Calculated properties

akimotoite (MgSiO3) (R-3); r²SCAN with HSE06 band edges; p-type doping limit above the VBM 1.34 eV; depth of the n-type pinning level below E_C 2.68 eV
BeSiAsP (I212121); r²SCAN with HSE06 band edges; p-type doping limit above the VBM -0.20 eV; depth of the n-type pinning level below E_C -0.18 eV
PrOBr (P4/nmm); r²SCAN+rVV10 with HSE06 band edges; p-type doping limit above the VBM 0.45 eV; depth of the n-type pinning level below E_C -0.31 eV
SrMg2As2 (P-3m1); r²SCAN+rVV10 with HSE06 band edges; p-type doping limit above the VBM -0.24 eV; depth of the n-type pinning level below E_C -0.40 eV